First-principles data

Calculations on Sb2Se2S (space group Pnma, No. 62) (temperature: 900, bands: hse06, carriers: electrons, doping: 19) with phonons at Γ and the response to a field (r2SCAN+rVV10) yield a static permittivity entered in the AMSET transport calculation of 60.8 and an effective phonon energy for polar optical scattering of 20 meV.
Calculations on SrNb2O4 (space group Pbcm) with phonons at Γ and the response to a field (r2SCAN) yield a static permittivity entered in the AMSET transport calculation of 11.7 and an effective phonon energy for polar optical scattering of 45 meV.
With phonons at Γ and the response to a field (r2SCAN+rVV10), we obtain for Mg4TeSe3 (space group R3m, No. 160) a static permittivity entered in the AMSET transport calculation of 6.9 and an effective phonon energy for polar optical scattering of 40 meV.